[r²SCAN] ErCo2Ge2 [I4/mmm]: average Bader charge of Er = 1.67 e, average Bader charge of Co = -0.30 e, average Bader charge of Ge = -0.54 e
[r2SCAN shifted to the HSE06 gap] Ba5Zn2(BO3)4F2 [C2/c]: static index of refraction (electronic only) = 1.71, ion-clamped dielectric constant = 2.93, RI at 589 nm = 1.73, Δn(λ → ∞) = 0.020, birefringence (λ = 589 nm) = 0.022, Abbe number = 59
[r²SCAN] double perovskite Ba₂DyTaO₆ [Fm3̄m, no. 225]: ΔE(VB1–VB2) = 0.00 eV
[r²SCAN] Cu₂GaAlO₄ [P3̄m1, no. 164]: dω_max/dP = 4.8 cm-1/GPa, −d ln ω_max/d ln V = 1.05, minimum phonon Gruneisen parameter with a low-frequency cutoff of 50 cm-1 = -1.8, bulk modulus = 173 GPa
[r2SCAN+rVV10] La4GeAsSe2 [P2/m], (100) surface, ending in half a plane of Se over 2 La: work function φ = 4.08 eV
[r2SCAN with spin–orbit coupling] RbC2N2I3 [Pmmn]: spin-orbit-induced spin splitting in the valence band = 0.00 meV, α (VB spin splitting) = 0.00 eV Å, conduction-band spin splitting Δc = 0.00 meV, k-linear conduction-band spin-splitting coefficient = 0.00 eV Å
[GGA-PBEsol] NpSb2 [Cmce]: lattice parameter along the a axis = 6.092 Å, cell length b = 6.041 Å, unit-cell edge length c = 16.80 Å, crystal density = 10.32 g/cm³, avg. NN distance rNN = 3.011 Å, shortest interatomic distance = 2.941 Å
[PET-OMat-S (machine-learned potential)] ScZn2Ga [P4/mmm]: GH = 28.62 GPa, E_Hill = 76.20 GPa, C11 = 96.39 GPa, C12 = 88.08 GPa, C13 = 50.97 GPa, C33 = 108.1 GPa
[r²SCAN] TbAuGe [P6₃mc, no. 186] (remark: metallic, and in good metals electrons carry most of the heat): bulk/shear modulus ratio = 2.05, speed of sound (longitudinal) = 3.87 km s⁻¹, shear-wave speed cs = 2.10 km s⁻¹, average sound velocity = 2.35 km s⁻¹, θ_Debye = 253 K, minimum lattice thermal conductivity = 0.59 W/mK
[PBEsol+DMFT] NbS2 [Pa-3]: highest long-lived on-site d-electron moment in the paramagnetic (PM) phase = 0.538 μB, largest instantaneous d-electron local moment = 1.740 μB, quasiparticle mass enhancement = 1.444
[rMS-RPBEl] CdZnS2 [I-42d], (110) surface, 7.9 Å film (remark: doubtful: it includes the strain energy of another functional's geometry): surface energy σ = 0.29 J m⁻²
[r2SCAN with spin–orbit coupling] Ba₄Sn₂O [P2₁/m, no. 11] (remark: The undoped crystal's own electrons and holes change the coefficient by 10 μV/K or more up to 10²⁰ per cm³ at 300 K, up to 10²⁰ at 600 K and up to 10²⁰ at 900 K, and the second set's often at heavier doping and lower temperature too. Those values, of which some even have their sign reversed, hang on the overlap, and on giving electrons and holes the same relaxation time. r2SCAN can close a real gap. HSE06 gives these bands no gap): thermoelectric power of the undoped crystal along its least conducting principal axis at 300 K = -36 μV K⁻¹, thermoelectric power of the undoped crystal along its least conducting principal axis at 600 K = -87 μV K⁻¹, thermoelectric power of the undoped crystal along its least conducting principal axis at 900 K = -119 μV K⁻¹